Simulation summary

- Ra2AgScO4 (P4/mmm): r²SCAN unit-cell volume (8 atoms) 148.0 Å³
- Sr2GeAl7 (No. 115): LDA unit cell volume (10 atoms) 212.9 Å³
- Ba2Pd4Ga3Ge (P-4m2): r²SCAN unit cell volume (10 atoms) 212.2 Å³
- Mg3SOSe (No. 9): SevenNet-l3i5 (machine-learned potential) unit cell volume (Z = 4) 475.2 Å³, volume per atom 19.80 Å³
- In3AlSe6 (R3): SevenNet-0 (machine-learned potential) volume of the conventional unit cell (hexagonal axes) 759.9 Å³, number of atoms in the cell 30
- Cd2AsP (No. 19): r2SCAN+rVV10 cell volume 358.1 Å³, number of atoms in the cell 16
- BaSrPb (No. 216): LC-ωPBE cell volume V (Z = 4) 555.8 Å³
- YPt2In (No. 194): r²SCAN unit cell volume (8 atoms) 161.5 Å³, volume per atom 20.19 Å³
- PbO-type FeTe: HSEsol unit cell volume 105.4 Å³, number of atoms in the cell 4
- CoCuAl4O8 (No. 216): r2SCAN+rVV10 volume of the conventional unit cell 524.7 Å³, number of atoms in the cell 56
- InGaN2 (No. 160): HISS unit cell volume (hexagonal axes) 314.4 Å³, number of formula units Z 6, volume per atom 13.10 Å³
- h-ScN: r²SCAN cell volume (Z = 2) 54.00 Å³
- In8AlGaP6Sb4 (No. 5): r²SCAN unit cell volume 1123 Å³, number of formula units Z 2, volume per atom 28.08 Å³
- Pd3Cd3P2 (No. 6): PBEsol volume of the unit cell 139.0 Å³, number of formula units Z 1
- Ca2TiMnO6 (No. 225): SevenNet-0 (machine-learned potential) (remark: not the ground state) unit cell volume 451.9 Å³, number of formula units Z 4
- Cu3PtGa4 (P4/mmm): r²SCAN volume of the conventional unit cell (Z = 1) 110.9 Å³
- Si6GeCSn4 (No. 5): r²SCAN volume of the conventional unit cell (Z = 2) 545.1 Å³
- CaSc2Zn6 (No. 191): r²SCAN unit-cell volume (9 atoms) 163.3 Å³
- GdRh6SnB2 (P4/mmm): r²SCAN unit cell volume (10 atoms) 143.2 Å³
- α-CuAlBr4: PBE unit-cell volume (Z = 2) 379.3 Å³
- CuZrGe (No. 139): PET-OMat-S (machine-learned potential) conventional cell volume 198.9 Å³, number of atoms in the cell 12, volume per atom 16.57 Å³
- Sr2YScNi4Zn2 (No. 21): PBEsol cell volume 384.2 Å³, number of atoms in the cell 20
- Hf6Ga2N (No. 225): PBEsol volume of the unit cell (Z = 4) 642.4 Å³, volume per atom 17.84 Å³
- EuIn (No. 221): r²SCAN conventional cell volume 61.14 Å³, number of atoms in the cell 2